First-principles data

Formula & Symmetry & Theory & Result \\
\hline
Rb4Li2BiSb & Amm2 & SevenNet-0+D3(BJ) (machine-learned potential) & cell volume 626.8 Å³; number of formula units Z 2; volume per atom 39.17 Å³ \\
monoclinic scandium indium gallium nitride (Sc4InGaN6) & C2/m, monoclinic & PET-OMat-S+D3(BJ) (machine-learned potential) & cell volume 269.1 Å³; number of atoms in the cell 24 \\